According to DFT (LDA), dihafnium silicide in P-62m, No. 189 has a unit cell volume of 162.7 Å³ and a number of formula units Z of 3.